First-principles data

At the r2SCAN meta-GGA level, LaSeO [Cmce, #64] shows a cell volume V (24 atoms) of 503.0 Å³.
At the PET-OMat-S (machine-learned potential) level, Sc<sub>3</sub>InN<sub>4</sub> [R-3m, #166] shows a cell volume V (hexagonal axes, 24 atoms) of 285.6 Å³ and a volume per atom of 11.90 Å³.
At the r2SCAN+D3(BJ) level, Ga<sub>4</sub>Se<sub>3</sub>S [P3m1, #156] shows a cell volume V of 379.7 Å³, a number of formula units Z of 2 and a volume per atom of 23.73 Å³.
At the DFT (PBEsol) level, NbTaGa [P6<sub>3</sub>/mmc, #194] shows a cell volume V of 98.99 Å³ and a number of atoms in the cell of 6.
According to r2SCAN0, PbCuAsS3 [Pmn21] has a cell volume V (Z = 4) of 556.8 Å³.
At the r2SCAN meta-GGA level, Co3Al3Cr2O12 [R3] shows a cell volume V (hexagonal axes) of 526.2 Å³, a number of atoms in the cell of 60 and a volume per atom of 8.770 Å³.
At the WC level, NbIr [P4/mmm, #123] shows a cell volume V (Z = 1) of 31.23 Å³.
At the r2SCAN meta-GGA level, Zr3TiO [Pm-3m] shows a cell volume V of 89.71 Å³ and a number of atoms in the cell of 5.